DFT results

compound & space group & theory & result \\
\hline
RhCoCuF$_6$ & Pc & r2SCAN+U & mean Bader charge (Cu) 1.21 e; mean Bader charge (Co) 1.56 e; mean Bader charge (Rh) 1.45 e; mean Bader charge (F) -0.71 e \\
C$_6$H$_{21}$Cl$_3$N$_2$ & P2$_1$ & r2SCAN+rVV10 & mean Bader charge (C) 0.24 e; mean Bader charge (H) 0.13 e; mean Bader charge (N) -1.10 e; mean Bader charge (Cl) -0.67 e \\
Sn$_2$PdNiSr & I$\bar{4}$m2 & DFT (r2SCAN) & mean Bader charge (Sr) 1.43 e; mean Bader charge (Ni) -0.40 e; mean Bader charge (Pd) -0.82 e; mean Bader charge (Sn) -0.10 e \\
Gd$_4$CaO$_7$ & P$\bar{1}$ & DFT (r2SCAN) & mean Bader charge (Ca) 1.55 e; mean Bader charge (Gd) 2.10 e; mean Bader charge (O) -1.42 e \\